Calculated properties

Formula & Space group & Functional & Electric field gradient (EFG) V$_{zz}$ at barium nuclei [×10²¹ V/m²] & Electric field gradient (EFG) V$_{zz}$ at iron nuclei [×10²¹ V/m²] & Electric field gradient (EFG) V$_{zz}$ at uranium nuclei [×10²¹ V/m²] & Electric field gradient (EFG) V$_{zz}$ at oxygen nuclei [×10²¹ V/m²] & (V$_{xx}$ − V$_{yy}$)/V$_{zz}$ at the O site & Modulus of the oxygen nuclear quadrupole coupling e²Qq/h [MHz] \\
\hline
Ba2FeUO6 & Fm-3m & r2SCAN+U & 0.00 & 0.00 & 0.00 & 2.34 & 0.00 & 1.45 \\